crystal  symmetry  system  method  remark  result
film of Im-3m iron(110) on Pnma Pt<sub>3</sub>Ge<sub>2</sub>(100)  -  -  r2SCAN+rVV10  -  work of separation 3.87 J m⁻²; shortest interfacial contact distance 2.42 angstrom; contact potential difference -0.05 eV
orthorhombic Ga<sub>2</sub>Te<sub>3</sub>  Imm2, #44  -  r2SCAN + SOC  The undoped crystal's own electrons and holes change the coefficient by 10 μV/K or more up to 10¹⁸ per cm³ at 600 K and up to 10¹⁹ at 900 K, and the second set's often at heavier doping and lower temperature too. Those values, of which some even have their sign reversed, hang on the gap, and on giving electrons and holes the same relaxation time. r2SCAN usually makes a gap too narrow. HSE06 gives these bands a gap of 0.92 eV  relaxation-time-normalized electrical conductivity of the undoped crystal parallel to the a axis at 300 K 0.00020 ×10¹⁸ per Ω m s; relaxation-time-normalized electrical conductivity of the undoped crystal parallel to the a axis at 600 K 0.11 ×10¹⁸ per Ω m s; relaxation-time-normalized electrical conductivity of the undoped crystal parallel to the a axis at 900 K 1.1 ×10¹⁸ per Ω m s; undoped conductivity σ along lattice vector b divided by scattering time τ at 300 K 2.9e-05 ×10¹⁸ per Ω m s; undoped conductivity σ along lattice vector b divided by scattering time τ at 600 K 0.018 ×10¹⁸ per Ω m s; undoped conductivity σ along lattice vector b divided by scattering time τ at 900 K 0.22 ×10¹⁸ per Ω m s
rhombohedral Nb<sub>2</sub>MnCo<sub>3</sub>  R-3m, #166  -  r²SCAN  -  absolute value of the nuclear quadrupole coupling constant of manganese 16.3 MHz; highest Mn NQR frequency 4.88 MHz; EFG tensor eigenvalue V<sub>zz</sub> for Co -3.87 ×10²¹ V/m²; EFG asymmetry parameter η at the Co site 0.79; absolute value of the nuclear quadrupole coupling constant of cobalt 39.3 MHz; highest Co NQR frequency 7.85 MHz
monoclinic SrAgBiSe<sub>3</sub>  P2<sub>1</sub>/m, #11  (010) face, film thickness 4.2 Å  r²SCAN  -  surface energy σ 0.41 J m⁻²
Ca2LaPt2  P21/m  -  r²SCAN  -  occupation n_5d per La atom 2.2; E<sub>F</sub>-referenced center of mass of the occupied La 5d partial DOS -2.67 eV; occupation n_4f per La atom 0.2; E<sub>F</sub>-referenced center of mass of the occupied La 4f partial DOS -2.55 eV; occupation n_5d per Pt atom 9.2; E<sub>F</sub>-referenced center of mass of the occupied Pt 5d partial DOS -3.22 eV
tetragonal Ca<sub>4</sub>Ir  I4<sub>1</sub>/amd, #141  -  r²SCAN  -  R(450 nm) 45 %; R(550 nm) 46 %; R(633 nm) 59 %; R(650 nm) 60 %
cubic perovskite BaNbO<sub>3</sub>  -  -  r²SCAN  -  g(E<sub>F</sub>) 0.25 per eV per atom
SrGeP2  I-42d  Ba substituting for Sr, 1 in 8  GGA-PBEsol  -  computed largest energy gap near the Fermi level 0.464 eV; computed energy gap between occupied and unoccupied states 0.464 eV